Simulation summary

Within r2SCAN, ScHf2Pt2 in P4/mbm is found to have a ΔH_f of -0.98 eV/atom.